Simulation summary

[r2SCAN+D3] germanium-silicon-tellurium-selenium glass (36 at.% Ge, 9 at.% Si, 28.6 at.% Te and 26.4 at.% Se) (remark: a learned potential made the glass): energy of formation = -0.077 eV/atom
[r²SCAN] amorphous Al43Si39Y18 oxide (remark: a learned potential made the glass): energy of formation = -3.164 eV/atom
[r2SCAN+D3] germanium-antimony-tellurium-sulfur glass (13 at.% Ge, 21 at.% Sb, 58.1 at.% Te and 7.9 at.% S) (remark: a learned potential made the glass): energy of formation = -0.015 eV/atom
[r²SCAN] amorphous Si74La26 oxynitride with 17% N (remark: a learned potential made the glass): energy of formation = -2.777 eV/atom
[r2SCAN+D3] germanium-tellurium glass (28 at.% Ge and 72 at.% Te) (remark: a learned potential made the glass): energy of formation = 0.059 eV/atom
[r2SCAN+D3] germanium-antimony-tellurium glass (24 at.% Ge, 24 at.% Sb and 52 at.% Te) (remark: a learned potential made the glass): energy of formation = 0.029 eV/atom